Within DFT-r2SCAN, LaZn2Al5 (#71) is found to have an unscreened Drude plasma frequency ħω_p of 5.55 eV, a smallest eigenvalue of the unscreened plasma frequency tensor of 5.28 eV, an energy of the lowest plasmon mode of 13.60 eV, a plasmonic figure of merit −ε′/ε″ at 633 nm of 0.26, a solar absorptance of an opaque sample of 29 % and a daylight transmittance of a 10 nm film of 13 %.
CuHgPu2O8 (Pm) was studied in DFT-r2SCAN, where its b-axis hole mass m_h,b equals 3.0 mₑ and its a-axis hole effective mass equals 18 mₑ.
Within r2SCAN+rVV10 with HSE06 band edges, P42/n Ag4SiO4(110) on P212121 Ag2SiO3(010) is found to have a VBM of Ag4SiO4 relative to Ag2SiO3 of 0.43 eV and a CBM of Ag4SiO4 relative to Ag2SiO3 of 0.21 eV.
Within DFT-r2SCAN, Y3CoIn (P-1) is found to have a C24 of 2.3 GPa, a C25 of -0.6 GPa, a C26 of 7.8 GPa, a C34 of 5.0 GPa, a C35 of 1.6 GPa and a C36 of -1.1 GPa.
YFeIr (#74) was studied in DFT-r2SCAN, where its reflectance at a wavelength of 450 nm equals 55 %, its reflectance at a wavelength of 550 nm equals 53 %, its reflectance at a wavelength of 633 nm equals 54 % and its reflectance at a wavelength of 650 nm equals 54 %.
A (100) slab of PdSe (#84) (terminated by Pd over 2 Se) was studied in DFT-r2SCAN, where its WF equals 5.0 eV.
Within r2SCAN+rVV10, C32H36N2 (#2) is found to have an E_hull of 137 meV/atom, an atomization energy per atom of 4.90 eV per atom and a ρ of 1.27 g/cm^3.
Within r2SCAN with spin–orbit coupling, Sn3GeO5 (#4) is found to have an intrinsic electron or hole concentration at 900 K of 1.2e+15 cm^-3.
Within DFT-HSE06, Be substituting for Ga at the HfN(111)/GaN(0001) interface (2.85 x 10^14 cm^-2) (remark: another sort of site lies lower; a lone dopant may differ; an idealized interface; the same calculation in r2SCAN failed its lab check on Si and Ge) is found to have a dopant-induced shift of the electron Schottky barrier of 1.01 eV.
Within r2SCAN+rVV10, tetragonal Nb5Si3 (110) on rhombohedral GeTe (11-20) is found to have a closest atomic contact across the interface of 2.43 Å and an interface dipole (ID) of -0.47 eV.
ZrMoSiGe (Pmm2) was studied in DFT-PBEsol (remark: without LO-TO splitting), where its ω_max(Γ) equals 375 cm⁻¹.
Sc2ZnSnO6 (#146) (ε = +2% along [0001], all other strain components zero) was studied in DFT-r2SCAN, where its strain energy per atom equals 3.394 meV/atom and its longitudinal stress in uniaxial tension (+) or compression (−) equals 4.613 GPa.